We ran r2SCAN+rVV10 on C6H8O4Zn (space group P2/c) and found that its CBM effective mass is 3.50 mₑ. We ran r2SCAN+rVV10 on Ta<sub>3</sub>SeBr<sub>6</sub>Cl (space group #156) and found that its CBM effective mass is 2.60 mₑ.